First-principles data

Crystal & Space group & Functional & Remark & ΔE$_f$ [eV per atom] & observed \\
\hline
CrB-type vanadium monoboride & #63 & WC & doubtful: it includes the strain energy of another functional's geometry & -0.89 & formation enthalpy = -33.1 kcal/mol, or -0.718 eV/atom (298 K) \\